PBEsol run on La2Al2Se3S (Pm) finished: conventional cell volume = 182.0 Å³, number of formula units Z = 1
r2SCAN run on Nb4ReN2 (I4/mmm) finished: unit-cell volume (14 atoms) = 187.3 Å³
r2SCAN run on ZrCuSiP (P4/nmm) finished: unit cell volume = 121.7 Å³, number of formula units Z = 2
r2SCAN run on BaScHfAsSe3 (Pnma) finished: cell volume = 723.5 Å³, number of atoms in the cell = 28